Ba5Ga2Bi5 (C2/m, No. 12), (110) slab, t_film = 9.0 Å; PET-OMAD-S (machine-learned potential); specific surface energy: 0.46 J/m^2
Sc2Co3Ga (R-3m, No. 166), (20-25) slab; r2SCAN; specific surface energy: 2.00 J/m^2
Li2AgIn2 (R-3m), (01-12) surface; r2SCAN; specific surface energy: 0.61 J/m^2
potassium lanthanum sulfide (R-3m, No. 166), (11-20) slab, t_film = 12.7 Å; PBEsol+D3(BJ) (remark: doubtful: it includes the strain energy of another functional's geometry); specific surface energy: 0.92 J/m^2
HfFeCo (Imma, No. 74), (013) slab; r2SCAN; specific surface energy: 2.53 J/m^2
FePd8 (I4/mmm), (110) surface, 11.6 Å film; r2SCAN+rVV10 (remark: doubtful: it includes the strain energy of another functional's geometry); specific surface energy: 2.03 J/m^2
Ni2Pd2Au (P-3m1, No. 164), (01-11) slab; r2SCAN; specific surface energy: 1.39 J/m^2
AlTiSbO6 (P42nm, No. 102), (100) slab; r2SCAN+U; specific surface energy: 1.32 J/m^2
LiSrAs (Pnma, No. 62), (010) slab, t_film = 4.5 Å; r2SCAN; specific surface energy: 0.78 J/m^2
Hf4Se (I-42d, No. 122), (100) slab, t_film = 4.1 Å; optB88-vdW (remark: doubtful: it includes the strain energy of another functional's geometry); specific surface energy: 1.86 J/m^2
monoclinic Cu2SiS3, (010) slab, top layer S, then CuSiS; r2SCAN; specific surface energy: 0.50 J/m^2
AgIn2SbTe2 (Cmc21, No. 36), (100) slab, t_film = 13.7 Å; r2SCAN+D4 (remark: doubtful: it includes the strain energy of another functional's geometry); specific surface energy: 0.31 J/m^2
HgCdGeSiP4 (I-4, No. 82), (110) slab; r2SCAN+rVV10; specific surface energy: 0.86 J/m^2
monoclinic MoO2 (P21/c), (11-1) surface, ending in O over O and Mo4O4; r2SCAN; specific surface energy: 1.62 J/m^2
In2Te2S (Imm2, No. 44), (010) slab, top layer InTe, then S; r2SCAN+rVV10; specific surface energy: 0.54 J/m^2
Cd4ZnSTe4 (Imm2, No. 44), (100) slab, t_film = 6.7 Å; vdW-DF3-opt1 (remark: doubtful: it includes the strain energy of another functional's geometry); specific surface energy: 0.39 J/m^2